| formula | space group | case | method | remark | result |
|---|---|---|---|---|---|
| AgScS2 | P3m1 | - | r2SCAN+rVV10 | - | shear elastic modulus 17.4 GPa; Young's modulus (Y) 48.5 GPa |
| NaC6 | R3m | spin-orbit: if heavy | anisotropic Eliashberg theory in r2SCAN | - | Tc (anisotropic Eliashberg, r2SCAN, any SOC correction included) 39.7 K |
| La3Zn4Al2 | C2/m | - | r²SCAN | - | C44 42.6 GPa; C55 25.2 GPa; C66 43.3 GPa; C15 -4.2 GPa; C25 3.3 GPa; C35 -12.3 GPa |
| MnNi2AuN | P4/mmm | - | r²SCAN | - | L* value 75; a* (CIELAB colour) 0.00; CIELAB b* 2; C* value in CIELAB color space 2 |
| C13H21NO2 | P-1 | - | r2SCAN+rVV10 | - | number of electrons in occupied 2p states per N atom 4.0; occupied N 2p band center relative to the valence band maximum -6.76 eV |
| Fe3Te4 | R-3 | - | r2SCAN with spin–orbit coupling | - | magnetocrystalline anisotropy coefficient 0.20 MJ/m³; magnetocrystalline anisotropy (MCA) 0.068 meV per magnetic atom; κ (magnetic hardness) 0.98; BH_max limit 52 kJ/m³; spin magnetisation 0.51 T |
| Ca3AuAl3Si2 | P-62m | - | r²SCAN | - | volume-normalized absorption cross section of a small nanosphere in water (400–700 nm) 12 μm²/μm³; volume-normalized absorption cross section of a small nanosphere in water (700–1350 nm) 2.2 μm²/μm³ |
| baddeleyite-type HfO2 | - | Sr(Hf) | PBE0 | the host may rearrange around Sr_Hf(0) | metastable charge-state transition level (0/1-) referenced to the VBM 1.72 eV |
| YZnSn2 | P4/mmm | - | r²SCAN | - | zz component of the Y electric-field-gradient tensor in its principal axis system -0.13 ×10²¹ V/m²; ηQ(Y) 0.00; zz component of the Zn electric-field-gradient tensor in its principal axis system 2.21 ×10²¹ V/m²; ηQ(Zn) 0.00; magnitude of CQ(Zn) 6.53 MHz; Zn NQR frequency ν_NQR (highest line) 1.96 MHz |
| Cs3LiV2Cl9 | C2/m | - | r2SCAN+U+rVV10 | - | hole mass along an axis tilted 16° from [101] 4.1 m_e; mh* along b 31 m_e |
| K2Zn4Mn2Si4O15 | Imm2 | - | r2SCAN+U | - | C11 156 GPa; C12 87.8 GPa; C13 85.6 GPa; C22 170 GPa; C23 64.3 GPa; C33 147 GPa |
| Zr4Si3Ge5 | Cm | - | HISS+SOC | - | volume 17.3 A^3/atom |
| bilayer CrGeTe3 | - | - | r2SCAN+rVV10 | - | interlayer normal stiffness 42.6 GPa/nm; interlayer shear stiffness 13.2 GPa/nm; spacing between the closest atomic planes of the two layers 3.508 angstrom |
| Ba3Y2O6 | I4/mmm | interstitial O | HSE | further charges may be stable | charge-state transition level (0/2-) referenced to the VBM 1.20 eV; charge-state transition level (0/2-) under the CBM 2.78 eV |
| KAsBr3 | C2/m | - | r2SCAN+rVV10 | - | electron effective mass m* 3.10 m_e |
| Ba2PdO4 | Cmmm | - | r2SCAN+D3(BJ) | - | minimum optical phonon frequency ω_min at the Γ point (imaginary modes negative) 67.26 cm^-1 |
| Zr2Co2NiPd | C2/m | - | EAM (force field) | - | B0 166 GPa |
| MgSc2RuC | P4/mmm | neutral Sc vacancy, 30-atom cell | r2SCAN+SOC | - | electronic density of states near the Fermi level (within about 0.4 eV) 0.417 states/eV per atom |
| Na3Ba3As2Bi(10-10) surface | P-62m | thickness t = 7.1 Å | HSE | - | computed Eg (direct) 0.518 eV |
| SrYAgTe2Se | Cmcm | valence-band holes | r2SCAN with spin–orbit coupling | The undoped crystal's own electrons and holes change the coefficient by 10 μV/K or more up to 10¹⁸ per cm³ at 900 K, and the second set's often at heavier doping and lower temperature too. Those values hang on the gap, and on giving electrons and holes the same relaxation time. r2SCAN usually makes a gap too narrow. HSE06 gives these bands a gap of 1.37 eV | thermoelectric power (TEP) at 600 K with doping of 1e+18 per cubic centimetre 543 uV/K; thermoelectric power (TEP) at 600 K with doping of 1e+19 per cubic centimetre 348 uV/K; thermoelectric power (TEP) at 600 K with doping of 1e+20 per cubic centimetre 176 uV/K; thermoelectric power (TEP) at 600 K with doping of 1e+21 per cubic centimetre 55 uV/K |
| Rb5TaTl2As4 | Pnma | - | HSE | - | computed E_gap 2.09 eV |
| YCoGa2 | Cmmm | - | r²SCAN | - | density of states at the Fermi level 0.48 per eV per atom |
| PdV2Te4 | I41/amd | - | r2SCAN+rVV10 | - | volume 24.2 A^3/atom |
| L12 AuNi3 | - | - | HSE | - | computed E_gap 0.00 eV |
| ScHfGa2 | Amm2 | - | r²SCAN | - | shear elastic modulus 66.0 GPa; Young's modulus (Y) 164 GPa; ν 0.24; crystallographic density Dx 7.89 g/cm³; incompressibility K 107 GPa; universal elastic anisotropy index 0.92 |
| Al13P2 | R-3m | - | PET-MAD-S 1.6 (machine-learned potential) | - | elastic constant C44 16.25 GPa; polycrystalline Poisson's ratio ν (Hill average) 0.396; polycrystalline longitudinal elastic wave velocity vl 6.120 km/s; S-wave velocity of the polycrystalline material 2.539 km/s; elastic-constant Debye temperature TD 294.8 K |
| Sc2SnTe4 | Pnma | temperature: 300, bands: hse06, carriers: holes, doping: 19 | AMSET without the carriers' screening of phonons (r2SCAN's bands fitted to HSE06's, with spin-orbit coupling) | - | AMSET hole drift mobility at room temperature 10 cm² V⁻¹ s⁻¹; AMSET-calculated p-type mobility at room temperature along the axis with the second-highest mobility 7 cm² V⁻¹ s⁻¹; relative contribution of polar optical phonons to hole scattering in the pure crystal at room temperature 97 %; inverse hole lifetime due to polar phonons in the impurity-free crystal at room temperature 176.6 per ps; μp from AMSET at room temperature and 10¹⁹ holes/cm³ 10 cm² V⁻¹ s⁻¹; electrical conductivity σ computed with AMSET for 10¹⁹ cm⁻³ hole doping at room temperature 16 S/cm |
| RbHgMnCl5 | C2/c | - | r2SCAN+U+rVV10 | - | m*_DOS (electrons) 0.73 m_e; conduction band effective density of states Nc at room temperature 1.6e+19 per cm³; E(next same-spin CB) − E(lowest CB) 0.31 eV; valence-band hole effective mass 3.1 m_e; hole DOS mass mdh 3.7 m_e; hole effective density of states (Nv) at room temperature 1.8e+20 per cm³ |
| K2PbCl4 | C2/m | biaxially strained by -0.8% in the (001) plane | HSE | - | lattice parameter along the a axis 14.39 angstrom; unit-cell parameter b 4.153 angstrom; lattice parameter c 8.817 angstrom; crystallographic density Dx 3.162 g/cm³; average nearest-neighbor distance ⟨dNN⟩ 2.975 angstrom; shortest Cl–neighbor distance in the first coordination shell 2.842 angstrom |
| HfTaNb3 | Cmcm | - | r²SCAN | - | real permittivity ε′ at 633 nm -6.3; dielectric loss factor ε″ at 633 nm wavelength 9.4 |
| KY2CuS4 | Cmcm | - | r²SCAN | - | zz component of the Cu electric-field-gradient tensor in its principal axis system -2.56 ×10²¹ V/m²; ηQ(Cu) 0.92; magnitude of CQ(Cu) 13.6 MHz; Cu NQR frequency ν_NQR (highest line) 7.72 MHz |
| Sc3MoN4 | Pm-3m | - | HSE | - | formation energy per atom -1.64 eV/atom |